Calculated properties

Within r2SCAN, AuK₂CsO₂ in Pnma is found to have a √⟨u²⟩ per Cartesian component for Cs at 0 K of 0.049 Å, a √⟨u²⟩ per Cartesian component for K at 0 K of 0.062 Å, a √⟨u²⟩ per Cartesian component for Au at 0 K of 0.038 Å and a √⟨u²⟩ per Cartesian component for O at 0 K of 0.071 Å.
Within r2SCAN, Ca₃Ge₅ in Cmcm is found to have a Ge 4s electron count per atom (filled states) of 1.6, an occupied Ge 4s band center relative to the Fermi level of -8.23 eV, a Ge 4p electron count per atom (filled states) of 3.1 and an occupied Ge 4p band center relative to the Fermi level of -2.97 eV.
AlGaO₃ in Pna2₁ was studied in r2SCAN, where its atomic volume equals 9.6 Å^3/atom.
Within SevenNet-l3i5 (machine-learned potential), Ni₂MoSi₂ in I4/mmm is found to have a min. optical phonon freq. at Γ (imag. as negative) of -54.93 cm^-1.